Simulation summary

We ran AM05 on Ag3Au3TaNbS8 (C222) and found that its formation energy from the elements is -0.39 eV per atom.

When CeFe2Al8 (Pbam) is calculated with r2SCAN+DMFT at 600 K with a fixed double counting and no 4f levels on trivalent Ce, the α(5000 nm) from DMFT is 19.9 per μm, the band gap in the paramagnetic state (DMFT optics) is 0.0 eV, the conductivity spectral weight from 0 to 0.5 eV in DMFT, normalised to its band-theory value is 97 %, the DMFT reflectance at 5000 nm is 77 % and the α_sol (flat surface, DMFT) is 43.7 %.

We ran DFT-r2SCAN on MgFe2Pt9 (P4/mmm) and found that its minimum iron–platinum bond distance d_min is 2.72 Å, its smallest platinum–platinum separation d_min is 2.73 Å and its minimum magnesium–platinum bond distance d_min is 2.76 Å.

When CaNb(BO3)2 (R-3) is calculated with DFT-HSE06, the max. abs. magnetic moment per Nb atom (within atomic spheres) is 0.50 μB.

When NiPdCuAl (I-4m2) is calculated with DFT-r2SCAN, the minimum nickel–aluminum bond distance d_min is 2.56 Å, the minimum nickel–copper bond distance d_min is 2.56 Å and the minimum palladium–copper bond distance d_min is 2.56 Å.

We ran DFT-r2SCAN on IrPtAl2 (P4/mmm) and found that its ρλ along the worst axis is 33.7 ×10⁻¹⁶ Ω m².

When RbCu2TaSe4 (Ama2) is calculated with r2SCAN and r2SCAN+rVV10 (remark: signs depend on the cell's orientation), the electro-optic tensor element r51 is -1.45 pm/V, the electro-optic tensor element r23 is 1.31 pm/V, the electro-optic tensor element r42 is 1.23 pm/V, the electro-optic tensor element r13 is -1.15 pm/V and the electro-optic tensor element r33 is 0.56 pm/V.

When magnesium tantalate (P321) is calculated with DFT-r2SCAN, the minimum tantalum–oxygen bond distance d_min is 1.89 Å and the minimum magnesium–oxygen bond distance d_min is 2.04 Å.

We ran DFT-r2SCAN on Au2Zn4Sn (P42/mnm) and found that its interband ε2 at 3 eV is 11 and its interband ε2 at 5 eV is 3.4.

When CaHfTeO6 (P-31c) is calculated with DFT-r2SCAN, the density-of-states mass of conduction electrons is 0.77 m_e, the effective conduction band density of states (300 K) is 1.7e+19 per cm³, the energy distance from the lowest conduction band to the next is 0.09 eV, the mh* is 6.7 m_e, the m*_DOS,h is 13 m_e and the valence band effective density of states Nv at 300 K is 1.2e+21 per cm³.

Experiment gives unstrained SiO2 (phase not stated) a static permittivity of 3.9. When silica (C2221) (+3% uniaxial strain along [001]) is calculated with r2SCAN+D3(BJ), the ε(0) is 3.8.

When V(SO4)2Cl (C2/m) is calculated with r2SCAN+rVV10, the spontaneous magnetization is 0.14 T.

We ran Boltzmann equation in r2SCAN+U on Zr2W2O7 (Fd-3m) (temperature: 300) and found that its mean phonon Γ/ω (r2SCAN+U, 300 K) is 4.1 % and its coherence fraction κC/κL at 300 K (r2SCAN+U, BTE) is 16.11 %.

We ran DFT-r2SCAN on CaYMgGa (F-43m) and found that its plasma energy is 3.04 eV, its RMS Fermi velocity is 4.73 ×10⁵ m/s and its ρ·λ is 26.8 ×10⁻¹⁶ Ω m².

We ran DFT-r2SCAN on Hf2TiFe3 (P4/mmm) and found that its interband ε2 at 3 eV is 25 and its interband ε2 at 5 eV is 12.

We ran r2SCAN+rVV10 with HSE06 band edges on an iron-on-lutetium substitution in TlLuTe2 (R-3m) (remark: further charges may be stable) and found that its ZPL energy for hole capture by the -2 charge state is 0.62 eV and its lattice reorganization energy λ (h⁺ capture, initial q = -2) is 0.87 eV.